DFT results

[GGA-PBEsol] monoclinic NaAlAsO4F in C2/c, no. 15, (010) surface plane, 8.5 Å film: surface ionization potential (IP) = 4.25 eV
[r2SCAN meta-GGA] monoclinic Mg3MoN4 in C2, no. 5, (101) surface plane: surface ionization potential (IP) = 3.53 eV